- barium manganite (BaMnO3) [P6_3cm]: r2SCAN + SOC magnetic anisotropy constant -0.33 MJ/m³, magnetic anisotropy energy -0.14 meV per magnetic atom